Calculated properties

| compound | space group | theory | remark | energy of mixing from Ba2MgB2S6 and Sr2MgB2S6 in the C2/m structure [meV/atom] |
|---|---|---|---|---|
| B2 Ba1 Mg1 S6 Sr1 | Cm | r2SCAN+D3(BJ) | doubtful: it includes the strain energy of another functional's geometry | 2.840 |